Computed values

According to r2SCAN+rVV10, Rb$_2$Se$_5$ (P2$_1$2$_1$2$_1$) has an energy above hull of 0.0 meV/atom, a cohesive energy of 2.88 eV/atom and a density of 4.29 g/cm³.

According to r2SCAN+rVV10, K2PdTeS (Imm2) has an energy above hull of 36 meV/atom, a cohesive energy of 3.35 eV/atom, a density of 4.10 g/cm³ and a formation energy with spin-orbit coupling of -0.967 eV/atom.

At the r2SCAN+rVV10 level, LaMg$_3$Bi$_3$ (P6$_3$/m) shows an energy above hull of 116 meV/atom, a cohesive energy of 2.96 eV/atom, a density of 5.32 g/cm³ and a formation energy with spin-orbit coupling of -0.468 eV/atom.

At the DFT-r2SCAN level, Sr$_2$LuSbO$_6$ (C2/m) shows an energy above hull of 0.0 meV/atom, a cohesive energy of 5.70 eV/atom, a density of 6.86 g/cm³ and a formation energy with spin-orbit coupling of -2.942 eV/atom. As measured, Sr2LuSbO6 (cubic, Fm-3m) has a density of 6.9 g/cm³.

At the r2SCAN+U+rVV10 level, CoSb$_2$O$_3$Br$_2$ (P$\bar{1}$) shows an energy above hull of 0.0 meV/atom, a density of 5.23 g/cm³ and a formation energy with spin-orbit coupling of -1.215 eV/atom.

At the DFT-r2SCAN level, NaScNp2O8 (Cmmm) shows an energy above hull of 42 meV/atom, a cohesive energy of 6.12 eV/atom, a density of 6.96 g/cm³ and a formation energy with spin-orbit coupling of -3.111 eV/atom.

According to r2SCAN+rVV10, AuTeI (P2$_1$/c) has an energy above hull of 0.0 meV/atom, a cohesive energy of 2.72 eV/atom, a density of 7.62 g/cm³ and a formation energy with spin-orbit coupling of -0.119 eV/atom.

According to r2SCAN+U, Ni$_3$TiSn$_2$(PO$_4$)$_6$ (R3) has an energy above hull of 98 meV/atom, a density of 3.94 g/cm³ and a formation energy with spin-orbit coupling of -2.204 eV/atom.

At the DFT-r2SCAN level, Rb$_3$NiO$_2$ (P4$_1$2$_1$2) shows an energy above hull of 0.0 meV/atom, a cohesive energy of 3.21 eV/atom and a density of 4.02 g/cm³.

According to DFT-r2SCAN, ordered Ba$_{0.5}$Sr$_{0.5}$CrO$_4$ (R$\bar{3}$) has an energy above hull of 47 meV/atom, a cohesive energy of 5.32 eV/atom and a density of 4.13 g/cm³.

According to DFT-r2SCAN, LiTlTiF6 (P312, trigonal) has an energy above hull of 16 meV/atom, a cohesive energy of 4.75 eV/atom, a density of 4.37 g/cm³ and a formation energy with spin-orbit coupling of -3.215 eV/atom.

At the DFT-r2SCAN level, Li3CrNp2Se6 (C2/m) shows an energy above hull of 51 meV/atom, a cohesive energy of 4.17 eV/atom, a density of 6.19 g/cm³ and a formation energy with spin-orbit coupling of -1.466 eV/atom.

According to r2SCAN+rVV10, Rb2TlCaCl5 (P4/mmm) has an energy above hull of 73 meV/atom, a cohesive energy of 3.60 eV/atom, a density of 3.22 g/cm³ and a formation energy with spin-orbit coupling of -2.156 eV/atom.

At the r2SCAN+rVV10 level, C$_{20}$H$_{26}$N$_4$O$_6$S$_2$ (P$\bar{1}$) shows an energy above hull of 238 meV/atom, a cohesive energy of 4.66 eV/atom and a density of 1.45 g/cm³.

According to r2SCAN+U+rVV10, RbTl2MoBr6 (P21/c) has an energy above hull of 23 meV/atom, a density of 5.31 g/cm³ and a formation energy with spin-orbit coupling of -1.097 eV/atom.

According to r2SCAN+U+rVV10, RbCoBr$_2$F (P2$_1$/m) has an energy above hull of 67 meV/atom and a density of 4.36 g/cm³.